DFT results

* Li2MnN3 in Cmc21, #36: DFT-r2SCAN unit cell volume 264.2 Å³, number of atoms in the cell 24, volume per atom 11.01 Å³
* PbSn2S5 in Pnma: r2SCAN+rVV10 unit-cell volume (32 atoms) 791.0 Å³, volume per atom 24.72 Å³
* Hf2InC MAX phase in P63/mmc: PET-OMat-S (machine-learned potential) cell volume (8 atoms) 142.2 Å³, volume per atom 17.77 Å³
* AgCuHgSnS4 in I-4, #82: DFT-r2SCAN unit cell volume 366.7 Å³, number of formula units Z 2
* rutile FeF2: DFT (LDA) volume of the conventional unit cell 65.16 Å³, number of atoms in the cell 6
* Fe3CoNi3 in R3m: DFT-r2SCAN volume of the conventional unit cell (hexagonal axes, Z = 3) 234.5 Å³
* Ag3Sn in Imm2, #44: r2SCAN-L unit cell volume 155.4 Å³, number of atoms in the cell 8, volume per atom 19.42 Å³
* ScPd5B in P4/mmm, #123: DFT-r2SCAN unit-cell volume (7 atoms) 100.0 Å³
* Mg3Pt2In2 in R-3m, #166: r2SCAN+rVV10 cell volume V (hexagonal axes, 21 atoms) 398.1 Å³
* HgCl2 in Pnma, #62: r2SCAN+rVV10 unit cell volume 316.4 Å³, number of formula units Z 4
* ZrNb2MoN4 in P3m1, #156: PET-MAD-S 1.6 (machine-learned potential) unit-cell volume 86.49 Å³, number of formula units Z 1, volume per atom 10.81 Å³
* V5B12 in P6/mmm, #191: DFT-r2SCAN unit cell volume (Z = 1) 130.4 Å³
* W4Fe2Ge in P4/nmm, #129: DFT-r2SCAN unit cell volume 611.5 Å³, number of formula units Z 6
* KBaHI2 in P4/nmm, #129: r2SCAN+rVV10 volume of the unit cell (10 atoms) 340.6 Å³
* Cu3AgGa4O8 in R-3m, #166: MACE-MPA-0 (machine-learned potential) volume of the conventional unit cell (hexagonal axes, 48 atoms) 564.5 Å³
* NbSeS in Pnma, #62: r2SCAN+D4 unit cell volume (12 atoms) 256.8 Å³
* ZrSi4CGe4 in Imm2, #44: MACE-MPA-0 (machine-learned potential) unit cell volume 402.9 Å³, number of formula units Z 2
* B2CO in Pm, #6: DFT-r2SCAN conventional cell volume 28.36 Å³, number of atoms in the cell 4
* Mo in Im-3m, #229: DFT-r2SCAN cell volume (2 atoms) 31.25 Å³, volume per atom 15.62 Å³
* KNaLa4Ge2Te3 in P3m1: DFT-PBEsol unit-cell volume (11 atoms) 360.0 Å³
* AuGaSeTe in R3m, #160: AM05 volume of the conventional unit cell (hexagonal axes, Z = 3) 339.0 Å³
* YAuIn in P-62m, #189: DFT-PBEsol cell volume 199.7 Å³, number of atoms in the cell 9
* CdAlNO in Pmc21: r2SCAN+D3(BJ)-ATM unit cell volume (Z = 2) 101.2 Å³
* Cu2In2STeSe2 in C2, #5: HISS+SOC unit cell volume 399.1 Å³, number of atoms in the cell 16